C1 In2 Ni6 in Fm-3m, (111) slab, film thickness 17.3 Å | HSE06 | mean density of states in a window of roughly ±0.2 eV centred on EF: 0.424 states/eV per atom